Calculated properties

α-tungsten diphosphide by r²SCAN -> tungsten 5d occupation number per atom 5.2, occupied W 5d band center relative to the Fermi level -3.81 eV, phosphorus 3p occupation number per atom 3.4, occupied P 3p band center relative to the Fermi level -4.95 eV
TcO3F (space group P21/c) by r2SCAN+rVV10 -> technetium 4d occupation number per atom 4.2, band center ε_4d − E_VBM of occupied Tc states -4.36 eV, oxygen 2p occupation number per atom 4.5, band center ε_2p − E_VBM of occupied O states -2.02 eV, fluorine 2p occupation number per atom 5.6, band center ε_2p − E_VBM of occupied F states -3.09 eV
NaHf2VF11 (space group C2/m) by r2SCAN+U -> hafnium 5d occupation number per atom 1.4, band center ε_5d − E_VBM of occupied Hf states -7.57 eV, vanadium 3d occupation number per atom 3.4, band center ε_3d − E_VBM of occupied V states -0.60 eV, fluorine 2p occupation number per atom 5.6, band center ε_2p − E_VBM of occupied F states -6.43 eV
LiMgPS4 (space group I-4) by r²SCAN -> phosphorus 3p occupation number per atom 2.8, sulfur 3p occupation number per atom 4.8, band center ε_3p − E_VBM of occupied S states -1.95 eV